Task: estimate the DFT (r2SCAN) result for NaSn2 [C2/m].
Answer: shear modulus 17.5 GPa, modulus of elasticity 43.9 GPa, Poisson's ratio ν 0.25, mass per unit volume 4.88 g/cm³, bulk modulus under hydrostatic loading 29.4 GPa and universal anisotropic index 0.72

Q: What does DFT (r2SCAN) give for Mg3Se2I2 [R-3m]?
A: The shear modulus is 14 GPa and the modulus of elasticity is 34 GPa.

Q: What does DFT (r2SCAN) give for LiBaBO3 [P21/c]?
A: The shear modulus is 35.4 GPa, the modulus of elasticity is 91.3 GPa, the Poisson's ratio ν is 0.29, the mass per unit volume is 4.46 g/cm³, the bulk modulus under hydrostatic loading is 69.1 GPa and the universal anisotropic index is 0.74.

Experimentally, CuGa2O4 (spinel, Fd-3m) has a density of 6.17 g/cm³ (X-ray density).
Q: What does DFT (r2SCAN) give for CuGa2O4 [I4_1/amd]?
A: The shear modulus is 73.0 GPa, the modulus of elasticity is 194 GPa, the Poisson's ratio ν is 0.33, the mass per unit volume is 6.21 g/cm³, the bulk modulus under hydrostatic loading is 181 GPa and the universal anisotropic index is 0.51.